- stibnite Sb2S3 (Pnma), scheme: MBD-FI, parts: chains: HSE06+TS (on r²SCAN+rVV10's structures) binding energy of chains in HSE06+TS 386 meV/Å